Calculated properties

Formula & Symmetry & Functional & Result \\
\hline
GeO₄Ti & Cmmm, orthorhombic & vdW-DF-cx & conventional cell volume 121.8 Å³; number of formula units Z 2 \\
TiMoInC & P63mc & r²SCAN+rVV10 & conventional cell volume 116.1 Å³; number of atoms in the cell 8 \\
BiP₅Y₆ & C2/m, monoclinic & DFT-PBEsol & conventional cell volume 558.3 Å³; number of formula units Z 2 \\
Ag₄Au₂NaRbS₄ & C2/m, monoclinic & HSE12 & conventional cell volume 700.4 Å³; number of formula units Z 2 \\
GaN₂SnTi₄ & P6̄m2, hexagonal & DFT-r2SCAN & conventional cell volume (8 atoms) 108.6 Å³ \\
CrO₅P & P4/n, tetragonal & r²SCAN+rVV10 & conventional cell volume (14 atoms) 152.4 Å³; volume per atom 10.88 Å³ \\
BrClHf & P3̄m1, trigonal & HSE06+D3 & conventional cell volume (6 atoms) 128.5 Å³; volume per atom 21.42 Å³ \\
PtSe₃Sn & C2/m, monoclinic & r²SCAN+rVV10 & conventional cell volume (Z = 4) 536.7 Å³ \\